Simulation summary

| formula | theory | result |
|---|---|---|
| Pnma BiCuS₂(001)/Fd-3m Ge(100) stack | r2SCAN+rVV10 | minimum distance across the interface d_min 2.42 Å |
| Fm-3m Ag(111)/R-3m RbDyO₂(10-14) stack | r2SCAN+rVV10 | minimum distance across the interface d_min 2.37 Å; interfacial dipole energy 2.18 eV |